First-principles data

r2SCAN+rVV10 run on Ba₂Ag₂ThSe₅ (space group C2/m) (remark: without LO-TO splitting) finished: top zone-centre optical mode = 202 cm-1
r²SCAN run on Sc4TiO8 (space group Cm) (remark: without LO-TO splitting) finished: top zone-centre optical mode = 729 cm-1
r²SCAN run on YWN₃ (space group Pm) (remark: without LO-TO splitting) finished: top zone-centre optical mode = 933 cm-1
PBEsol run on Rb3OBr (space group Pm-3m) (remark: without LO-TO splitting) finished: top zone-centre optical mode = 182 cm-1